Simulation summary

## europium diselenide (EuSe2) (I4/mcm)
DFT (r2SCAN) results
unit-cell volume (12 atoms): 310.3 Å³

## Ba8Rh2Pt (C2/m)
r2SCAN+rVV10 results
unit cell volume (22 atoms): 1019 Å³

## Cl6Li3Tl (R3)
r2SCANh results
volume of the unit cell (hexagonal axes): 633.6 Å³
number of atoms in the cell: 30
volume per atom: 21.12 Å³

## C3N3Sb2Ti8 (P-3m1)
DFT (r2SCAN) results
unit cell volume (16 atoms): 194.4 Å³

## NbNi3 (Fmmm)
MACE-MPA-0 (machine-learned potential) results
unit-cell volume: 201.0 Å³
number of formula units Z: 4
volume per atom: 12.56 Å³

## Br8Cl3Cu4Rb4 (P4/mmm)
r2SCAN+rVV10 results
unit cell volume: 505.8 Å³
number of formula units Z: 1

## CN2Nb6 (P-31c)
DFT (PBEsol) results
cell volume: 239.8 Å³
number of formula units Z: 2

## S2Sb3 (C2/m)
r2SCAN+D4 results
volume of the unit cell: 543.2 Å³
number of formula units Z: 4

## O6SrW2 (C2/m)
r2SCAN+U results
unit-cell volume: 259.0 Å³
number of atoms in the cell: 18
volume per atom: 14.39 Å³

## Si6TiVZr (P2)
DFT (r2SCAN) results
cell volume (9 atoms): 129.7 Å³

## HfO8Sn3 (Pmmm)
DFT (PBE) results
unit cell volume (12 atoms): 154.4 Å³

## Cu2S (I41/amd)
DFT (PBEsol) results
volume of the conventional unit cell: 178.0 Å³
number of atoms in the cell: 12